Computed values

TiCrIn₂F₈ (#2), (1-11) facet, terminated by half a plane of In₂F₂ over F, F, F, CrTi, F, F, F and In₂F₂, from the bulk band edges by r2SCAN+U+rVV10 -> surface electron affinity 3.27 eV
Ag2CrO2(PO4) (C2/m), (20-1) surface, ending in 2 Ag over O, from the bulk band edges by DFT-HSE06 -> surface electron affinity 5.43 eV
B-type AlP₃O₉ (#14), (010) facet, terminated by O over PO₃, from the bulk band edges by DFT-HSE06 -> surface electron affinity 2.71 eV
Ga₂BaSiS₆ (#1), (010) facet, terminated by S over Ba, from the bulk band edges by DFT-r2SCAN -> surface electron affinity 2.55 eV
Hf₂SSe₃, two-dimensional crystal by rev-vdW-DF2 -> electron affinity 5.19 eV
CaSnO3 (Pnma), (010) surface, ending in CaO over O, from the bulk band edges by DFT-HSE06 -> surface electron affinity 1.76 eV
VNaSi₂O₆ pyroxene, (100) facet, terminated by half a plane of NaV over O, from the bulk band edges by DFT-HSE06 -> surface electron affinity 1.03 eV
MgBeTe2 (I-42d), (101) surface, ending in half a plane of Te over Mg, from the bulk band edges by DFT-HSE06 -> surface electron affinity 3.10 eV